Computed values

r2SCAN+U predicts that MgNi2Fe3SbP6O24 in P1 has an electron effective mass mn* (density of states) of 19 mₑ, an effective density of states in the conduction band at room temperature of 2e+21 per cm³, a separation between the lowest conduction band and the next one of the same spin of 0.03 eV, a spin splitting between the conduction band edges of 0.04 eV, a hole DOS mass mdh of 19 mₑ and an effective density of states in the valence band at room temperature of 2.1e+21 per cm³.
r2SCAN predicts that a (120)-oriented orthorhombic GaLaO3 surface has a γ_surf of 1.30 J/m2.
SevenNet-0 (machine-learned potential) gives Ir2W in Cmcm a formation energy of -0.41 eV/atom.
r2SCAN+rVV10 gives a film of Cu2ZnGeTe4(001) (I-4) on BiOF(001) (P4/nmm) an interfacial work of separation of 0.43 J/m2 and a minimum distance across the interface d_min of 1.95 Å.